Calculated properties

| crystal | space group | theory | result |
|---|---|---|---|
| ZrRhPt | P6<sub>3</sub>/mmc | DFT (r2SCAN) | N(E<sub>F</sub>) with SOC 0.57 per eV per atom; SOC-corrected cohesive energy 6.27 eV per atom |
| ordered Y<sub>3</sub>PtTe<sub>1.5</sub>Se<sub>0.5</sub> | C2/m | r²SCAN+rVV10 | N(E<sub>F</sub>) with SOC 0.40 per eV per atom |
| BaAu<sub>2</sub>Al<sub>3</sub> | Cmcm | DFT (r2SCAN) | N(E<sub>F</sub>) with SOC 0.22 per eV per atom |
| TiRhPt<sub>3</sub> | C2/m | DFT (r2SCAN) | N(E<sub>F</sub>) with SOC 0.86 per eV per atom; SOC-corrected cohesive energy 5.73 eV per atom |
| Hf<sub>3</sub>Ru<sub>2</sub>Au | P4/mmm | DFT (r2SCAN) | N(E<sub>F</sub>) with SOC 0.41 per eV per atom |
| Y2HfZrAs4 | P2/m | DFT (r2SCAN) | N(E<sub>F</sub>) with SOC 0.41 per eV per atom |
| Ba<sub>2</sub>CuTe<sub>2</sub>F<sub>2</sub> | P-4m2 | r²SCAN+rVV10 | N(E<sub>F</sub>) with SOC 0.38 per eV per atom |
| Y<sub>2</sub>ScHf<sub>3</sub>N<sub>6</sub> | C2/m | DFT (r2SCAN) | N(E<sub>F</sub>) with SOC 0.22 per eV per atom; SOC-corrected cohesive energy 6.92 eV per atom |
| MnPd<sub>5</sub>Sn<sub>3</sub> | P6<sub>3</sub>/mcm | DFT (r2SCAN) | N(E<sub>F</sub>) with SOC 0.30 per eV per atom |
| Y2Au3Zn6 | P-62m | DFT (r2SCAN) | N(E<sub>F</sub>) with SOC 0.50 per eV per atom |
| Pt<sub>9</sub>In<sub>2</sub>Sb | P4/mmm | DFT (r2SCAN) | N(E<sub>F</sub>) with SOC 0.47 per eV per atom |
| Hf5In2C3 | R-3m | DFT (r2SCAN) | N(E<sub>F</sub>) with SOC 0.22 per eV per atom |
| BaSr<sub>2</sub>Pt<sub>2</sub> | P4/mbm | DFT (r2SCAN) | N(E<sub>F</sub>) with SOC 0.20 per eV per atom |
| La<sub>4</sub>SnBi<sub>2</sub>Se | P2/m | r²SCAN+rVV10 | N(E<sub>F</sub>) with SOC 0.14 per eV per atom |
| Hf3Zr3Co4 | Amm2 | DFT (r2SCAN) | N(E<sub>F</sub>) with SOC 0.88 per eV per atom; SOC-corrected cohesive energy 5.48 eV per atom |
| La<sub>8</sub>CoNiIr<sub>2</sub> | Cmmm | DFT (r2SCAN) | N(E<sub>F</sub>) with SOC 0.76 per eV per atom; SOC-corrected cohesive energy 4.75 eV per atom |
| CoIr | C2/m | DFT (r2SCAN) | N(E<sub>F</sub>) with SOC 1.03 per eV per atom; SOC-corrected cohesive energy 5.46 eV per atom |
| EuAu<sub>2</sub>In<sub>4</sub> | Pnma | DFT (r2SCAN) | N(E<sub>F</sub>) with SOC 0.42 per eV per atom |
| TaMn<sub>3</sub> | R-3m | DFT (r2SCAN) | N(E<sub>F</sub>) with SOC 0.85 per eV per atom; SOC-corrected cohesive energy 4.23 eV per atom |
| PuZrN<sub>2</sub>Te | P2<sub>1</sub>/m | DFT (r2SCAN) | N(E<sub>F</sub>) with SOC 0.14 per eV per atom |
| Hf2MoGa5 | I4/mmm | DFT (r2SCAN) | N(E<sub>F</sub>) with SOC 0.45 per eV per atom |
| HfZr<sub>2</sub>Co<sub>4</sub>As<sub>4</sub> | Pm | DFT (r2SCAN) | N(E<sub>F</sub>) with SOC 0.37 per eV per atom |
| BaLaAu<sub>4</sub> | I-4m2 | DFT (r2SCAN) | N(E<sub>F</sub>) with SOC 0.55 per eV per atom |
| VWRhPt | Pmmm | DFT (r2SCAN) | N(E<sub>F</sub>) with SOC 0.51 per eV per atom; SOC-corrected cohesive energy 6.03 eV per atom |
| Ti<sub>2</sub>TaNb<sub>8</sub> | C2/m | DFT (r2SCAN) | N(E<sub>F</sub>) with SOC 1.43 per eV per atom; SOC-corrected cohesive energy 6.12 eV per atom |
| monoclinic Y6AuTe3Se2 | No. 12 | r²SCAN+rVV10 | N(E<sub>F</sub>) with SOC 0.31 per eV per atom |
| Pt<sub>2</sub>GeBi<sub>3</sub> | Pm | r²SCAN+rVV10 | N(E<sub>F</sub>) with SOC 0.28 per eV per atom |
| Hf<sub>2</sub>Co | Pnma | DFT (r2SCAN) | N(E<sub>F</sub>) with SOC 0.73 per eV per atom; SOC-corrected cohesive energy 5.79 eV per atom |
| SrIr | Cmcm | DFT (r2SCAN) | N(E<sub>F</sub>) with SOC 0.46 per eV per atom |
| LaAu2Si2 | I4/mmm | DFT (r2SCAN) | N(E<sub>F</sub>) with SOC 0.27 per eV per atom |
| VW<sub>3</sub>B<sub>4</sub> | Pmm2 | DFT (r2SCAN) | N(E<sub>F</sub>) with SOC 0.40 per eV per atom; SOC-corrected cohesive energy 7.04 eV per atom |
| PaIrAl<sub>5</sub> | P4/mmm | DFT (r2SCAN) | N(E<sub>F</sub>) with SOC 0.64 per eV per atom |